vdW-DF3-opt2 predicts that AlNa$_{3}$As$_{2}$ (Ibam, #72) has a density of 2.84 g/cm3 and a ΔE vs. competing phases of -32 meV per atom. As measured, it has a density of 2.8 g/cm³ (orthorhombic, calculated from lattice parameters, X-ray).

GGA-PBEsol gives pyrite-type palladium diarsenide a bulk elastic modulus of 129 GPa.

r²SCAN gives Au$_{2}$GdSrGe$_{2}$ (P-3m1, #164) a density of 9.21 g/cm3, a cohesive energy (E$_{coh}$) of 4.22 eV/atom and a total DOS at the Fermi energy of 0.53 per eV per atom.

r2SCAN+rVV10 gives BaTe3 (P-421m) a density of 6.14 g/cm3, a ΔE vs. competing phases of -9 meV per atom and a cohesive energy (E$_{coh}$) of 3.49 eV/atom.

GGA-PBE predicts that InTi$_{2}$C MAX phase (at 5 GPa) has a D(E) averaged from about 0.2 eV below to about 0.2 eV above E$_{F}$ of 0.301 states/eV per atom.

r2SCAN with spin-orbit coupling predicts that PtBa$_{2}$H$_{2}$S (P-6m2, #187) has a r²SCAN conduction-band-edge Rashba constant of 0.23 eV Å, a proportion of conduction band edge spin polarization along one axis, r2SCAN meta-GGA of 64 %, an overall uniaxial spin fraction at the conduction band minimum in r²SCAN of 36 % and a valley splitting Δ$_{v}$ of the valence band edge at the r²SCAN level of 0.000 meV.

GGA-PBE gives Zn$_{2}$SiS$_{4}$ (I-4, #82) a density of 3.30 g/cm3, a ΔE vs. competing phases of 41 meV per atom and a cohesive energy (E$_{coh}$) of 3.44 eV/atom.

r²SCAN gives Mn$_{2}$Ca$_{3}$N$_{2}$F$_{4}$ (Pmmn, #59) a site magnetic moment (max.) of 3.51 μ_B, a J$_{s}$ of 0.00 T and an energy change from FM to the most stable non-FM ordering of -583 meV per magnetic atom.